formula & symmetry & method & lowest optical phonon at Γ (negative if imaginary) by r2SCAN [cm⁻¹] & highest phonon at Γ without the LO shift by r2SCAN [cm⁻¹] & lowest phonon among the waves that double the cell (negative if imaginary) by r2SCAN [cm⁻¹] & most imaginary phonon (negative, or 0 if there is none) by r2SCAN [cm⁻¹] & top of the phonon spectrum by r2SCAN [cm⁻¹] & mean phonon frequency by r2SCAN [cm⁻¹] \\
\hline
W4Se5S3 & R3m & r²SCAN+rVV10, harmonic & 110 & 410 & 22 & 0 & 410 & 224 \\
Sr5Bi2Te2 & R3 & r²SCAN+rVV10, harmonic & 42 & 140 & 26 & 0 & 150 & 90 \\
yttrium hafnium nitride Y4HfN5 & C2/m & r²SCAN, harmonic & 106 & 546 & 75 & 0 & 576 & 310 \\